Fe2AuAl3 (P4/mmm) | r2SCAN | resistivity times mean free path along worst axis: 48.9 ×10⁻¹⁶ Ω m²
Cs2LaGdS4 (P-3m1) | r2SCAN+rVV10 shifted to the HSE06 gap | refractive index at 589 nm (across c): 2.30 | refractive index at 589 nm (along c): 2.22
Ag3Ga2AlSe6 (I-4) | r2SCAN | mean linear thermal expansion (1000 K): 6.8 ppm/K | mean linear thermal expansion (1300 K): 6.9 ppm/K
Zr2Al5Si (Pbam) | r2SCAN | width of hyperbolic range: 0.00 eV | mean interband ε2 from 800 to 2500 nm: 49
Ti2MoAl (P4/mmm) | r2SCAN | electrons per atom (filled shells, Ti 3d): 2.9 | band centre from the Fermi level (filled shells, Ti 3d): -1.55 eV | electrons per atom (filled shells, Mo 4d): 5.5 | band centre from the Fermi level (filled shells, Mo 4d): -1.79 eV | electrons per atom (filled shells, Al 3p): 2.5 | band centre from the Fermi level (filled shells, Al 3p): -2.50 eV
Mg2ZnAs2 (P3m1), -1.5% biaxial strain in the (0001) plane | r2SCAN | volume: 19.5 Å³/atom
CrAl10 (Fd-3m) | r2SCAN + SOC | spin magnetisation: 0.08 T
LaScAgGa, (110) film, about 13 Å thick | r2SCAN | work function: 3.14 eV
Cu3Mg(OH)6Cl2 (P-3m1) | r2SCAN+rVV10 | mean phonon frequency (Cu): 199 cm-1 | mean phonon frequency (Mg): 308 cm-1 | mean phonon frequency (O): 468 cm-1 | mean phonon frequency (H): 1669 cm-1 | mean phonon frequency (Cl): 140 cm-1
kovdorskite (Mg2(PO4)(OH)·3H2O) | r2SCAN | bulk over shear modulus: 1.80 | longitudinal sound speed: 6.45 km/s | transverse sound speed: 3.64 km/s | mean sound speed: 4.05 km/s | Debye temperature: 591 K | minimum lattice thermal conductivity: 1.8 W/(m K)
CuPd(110) on Ta3N5(011) (pseudobrookite structure) | r2SCAN+rVV10 with HSE06 band edges | electron barrier: 0.25 eV
Lu2MnSe4 spinel | r2SCAN+rVV10 | electron effective mass: 0.48 m_e
Cu2NiCr3Se8 (R-3m) | r2SCAN | field gradient Vzz (Cu): 0.64 ×10²¹ V/m² | field gradient's asymmetry (Cu): 0.00 | quadrupole coupling size (Cu): 3.42 MHz | highest NQR line (Cu): 1.71 MHz | field gradient Vzz (Ni): -1.16 ×10²¹ V/m² | field gradient's asymmetry (Ni): 0.00
TiZn6Al (Cmmm) | r2SCAN | quadrupole coupling size (Al): 12.0 MHz | highest NQR line (Al): 3.59 MHz
Ba3Sn2O7 (I4/mmm), oxygen vacancy (V_O), site 2b at 0 0 0.5 | r2SCAN with HSE06 band edges (remark: further charges may be stable) | zero phonon line (hole capture at charge +1): 2.60 eV | mean phonon energy (hole capture at charge +1): 50 meV | emission peak if radiative (hole capture at charge +1): 1.74 eV
AgCu2SbSe4 (I-42m) | HSE06 + SOC | electron mass in the lightest direction: 0.056 m_e | electron mass in the heaviest direction: 0.072 m_e | electron density of states mass: 0.054 m_e | effective density of conduction states at 300 K: 3.1e+17 per cm³ | hole mass: 0.61 m_e | hole mass in the lightest direction: 0.54 m_e
PtBi2 (P31m) | r2SCAN+rVV10 | exfoliation energy: 44.2 meV/Å² | exfoliation energy: 185 meV/atom | layer states at Fermi level: 0.39 per eV per atom | layer step in vacuum level: 0.16 eV | layer thickness between outermost nuclei: 3.85 Å
Ca2LuReO6 (P21/c) | r2SCAN | field gradient Vzz (Ca): -2.25 ×10²¹ V/m² | field gradient's asymmetry (Ca): 0.36 | quadrupole coupling size (Ca): 2.22 MHz | highest NQR line (Ca): 0.470 MHz | field gradient Vzz (Lu): -10.6 ×10²¹ V/m² | field gradient's asymmetry (Lu): 0.65
Pb3Os2O8 (P2) | r2SCAN | shear modulus: 56 GPa | Young's modulus: 142 GPa
cubic SrS(100)/monoclinic ZrSe3(001) heterostructure | r2SCAN+rVV10 with HSE06 band edges | valence offset (film less substrate): 0.277 eV | conduction offset (film less substrate): 2.75 eV
Na2LiUS4 (P2/m) | r2SCAN shifted to the HSE06 gap | refractive index at long wavelengths: 2.24 | electronic permittivity: 5.04 | refractive index at 589 nm: 2.38 | birefringence at long wavelengths: 0.277 | birefringence at 589 nm: 0.344 | onset of direct absorption at 1 per μm: 2.74 eV
La2Pd3Ge2 (C2/m) | r2SCAN | field gradient Vzz (La): 10.4 ×10²¹ V/m² | field gradient's asymmetry (La): 0.40 | quadrupole coupling size (La): 51.7 MHz | highest NQR line (La): 10.9 MHz | field gradient Vzz (Ge): -8.18 ×10²¹ V/m² | field gradient's asymmetry (Ge): 0.23
Al0.5625Ga0.4375Sb/In0.1875Ga0.8125Sb on GaSb(001) | HSE06 + SOC | electron barrier from the first layer into the second: -0.493 eV | hole barrier from the first layer into the second: -0.314 eV | calculated first layer's gap: 1.232 eV | calculated second layer's gap: 0.425 eV
Li2CuW2O8 (P-1) | r2SCAN | rms displacement along one axis at 298 K (Li): 0.115 Å | rms displacement along one axis at 298 K (Cu): 0.089 Å | rms displacement along one axis at 298 K (W): 0.066 Å | rms displacement along one axis at 298 K (O): 0.086 Å
Sr2AgAuO4 (C2/m), at 600 K | r2SCAN | lattice thermal conductivity (a): 3.6 W/(m K) | lattice thermal conductivity (b): 2.7 W/(m K) | lattice thermal conductivity (c): 2.4 W/(m K)
CoSn2O5 (Cmcm) | r2SCAN+U | shear modulus: 62.3 GPa | Young's modulus: 166 GPa | Poisson ratio: 0.33 | density: 5.98 g/cm³ | hydrostatic bulk modulus: 161 GPa | universal anisotropy index: 0.51
TiAl2Ge (I4/mmm) | r2SCAN | absorption of a small sphere in water (400 to 700 nm): 8.2 μm²/μm³ | absorption of a small sphere in water (700 to 1350 nm): 2.8 μm²/μm³
AgGa2AsSe2 (I-4m2), temperature: 300, grain: 1 | r2SCAN+rVV10 | lattice thermal conductivity in its best direction at 300 K by the Boltzmann equation in r2SCAN: 2.20 W/(m K) | mean lattice thermal conductivity with one isotope of each element at 300 K by the Boltzmann equation in r2SCAN: 1.73 W/(m K) | share of the heat-carrying phonons' scattering that is by four-phonon collisions at 300 K by the Boltzmann equation in r2SCAN: 27.0 % | free path beyond which half of the heat is carried at 300 K by the Boltzmann equation in r2SCAN: 9.6 nm | lattice thermal conductivity along a at 300 K by the Boltzmann equation in r2SCAN: 2.20 W/(m K) | lattice thermal conductivity along b at 300 K by the Boltzmann equation in r2SCAN: 2.20 W/(m K)
Ga2GeSe (I-42d), Ge vacancy | r2SCAN with HSE06 band edges (remark: further charges may be stable) | zero phonon line (hole capture at charge -1): 0.72 eV | relaxation energy (hole capture at charge -1): 0.33 eV | mean phonon energy (hole capture at charge -1): 8 meV | lower bound on the Huang Rhys factor (hole capture at charge -1): 39.4 | classical barrier to nonradiative capture (hole capture at charge -1): 0.12 eV | emission peak if radiative (hole capture at charge -1): 0.40 eV
SrGeF (R-3m) | LDA (remark: doubtful: it includes the strain energy of another functional's geometry) | formation energy: -2.36 eV/atom
Sc2Se3 (Fddd), temperature: 900, bands: hse06, carriers: electrons, doping: 19 | strained cells' levels (r2SCAN, without spin-orbit coupling) | electrons' deformation potential: 2.8 eV
CuH (P63mc) | r2SCAN + SOC (remark: The undoped crystal's own electrons and holes change the coefficient by 10 μV/K or more up to 10¹⁸ per cm³ at 600 K and up to 10¹⁹ at 900 K, and the second set's often at heavier doping and lower temperature too. Those values hang on the gap, and on giving electrons and holes the same relaxation time. r2SCAN usually makes a gap too narrow. HSE06 gives these bands a gap of 1.46 eV) | undoped Seebeck coefficient (a, 600 K): 519 μV/K | undoped Seebeck coefficient (a, 900 K): 381 μV/K | undoped Seebeck coefficient (c, 600 K): -324 μV/K | undoped Seebeck coefficient (c, 900 K): -233 μV/K